Computed values

## HgCd2Se2S in Cmc2_1, No. 36
HSE06+D3 results
volume of the conventional unit cell (24 atoms): 642.0 Å³
volume per atom: 26.75 Å³

## Ba2HF3 in R3m, No. 160
PBEsol results
volume of the conventional unit cell (hexagonal axes): 353.3 Å³
number of formula units Z: 3

## NbRu2Al in Fm-3m
BLYP results
volume of the conventional unit cell (Z = 4): 246.6 Å³

## Na4PbNiO3 in P4/mmm
r²SCAN results
volume of the conventional unit cell (9 atoms): 133.6 Å³

## SrSnO3 in Imma, No. 74
r²SCAN results
volume of the conventional unit cell: 265.3 Å³
number of atoms in the cell: 20

## AlLa in Pm-3m, No. 221
LDA results
volume of the conventional unit cell: 51.53 Å³
number of formula units Z: 1

## Mn2Fe5Cu in P4/mmm, No. 123
r²SCAN results
volume of the conventional unit cell: 99.60 Å³
number of formula units Z: 1

## KCdCl3 in Pnma, No. 62
r2SCAN+rVV10 results
volume of the conventional unit cell: 501.0 Å³
number of atoms in the cell: 20

## CsLiCrO4 in F-43m, No. 216
r²SCAN results
volume of the conventional unit cell (28 atoms): 534.5 Å³

## CaZnPtGe2 in I-4m2, No. 119
PET-OMAD-S (machine-learned potential) results
volume of the conventional unit cell (10 atoms): 182.3 Å³

## Ta8SiC3 in P-3m1, No. 164
SevenNet-l3i5 (machine-learned potential) results
volume of the conventional unit cell: 180.3 Å³
number of atoms in the cell: 12

## CsTa3Te3 in P63/m
r2SCAN+rVV10 results
volume of the conventional unit cell: 431.2 Å³
number of atoms in the cell: 14

## Ag3PS4 in Pmn2_1, No. 31
r2SCAN+rVV10 results
volume of the conventional unit cell (Z = 2): 333.9 Å³

## Hf3TiIr2Al16 in I4mm, No. 107
PBEsol+D3(BJ)-ATM results
volume of the conventional unit cell: 706.4 Å³
number of formula units Z: 2

## Ga7AlAs6Sb2 in Pm, No. 6
MACE-MPA-0 (machine-learned potential) results
volume of the conventional unit cell: 403.4 Å³
number of formula units Z: 1
volume per atom: 25.21 Å³

## Lu7InCr12O48 in C2, No. 5
r²SCAN results
volume of the conventional unit cell (Z = 2): 1812 Å³